DFT results

[r²SCAN+rVV10] CuIn₂PSe₂ in I4̄m2, no. 119: unit cell volume (12 atoms) = 295.8 Å³, volume per atom = 24.65 Å³
[GGA-PBEsol] ScAlO₃ in C2/m, no. 12: unit cell volume = 224.3 Å³, number of atoms in the cell = 20, volume per atom = 11.22 Å³
[SevenNet-0 (machine-learned potential)] HfSiO₄ in Cmmm, no. 65: unit cell volume (12 atoms) = 123.5 Å³, volume per atom = 10.29 Å³
[CHGNet 0.3.0 (machine-learned potential)] Li₂CuF₄ in P2₁/c, no. 14: unit cell volume = 142.9 Å³, number of formula units Z = 2
[r²SCAN+rVV10] Sr₃Rh₃Zn in Cmcm, no. 63: unit cell volume (Z = 4) = 649.6 Å³
[r²SCAN] NaK3ZrSe2S2 in Cmm2: unit cell volume = 946.1 Å³, number of atoms in the cell = 18, volume per atom = 52.56 Å³
[r²SCAN+rVV10] CeRhSb in P6₃/mmc, no. 194: unit cell volume (6 atoms) = 138.1 Å³
[SevenNet-0 (machine-learned potential)] CrPtAs in P-62m: unit cell volume (9 atoms) = 150.5 Å³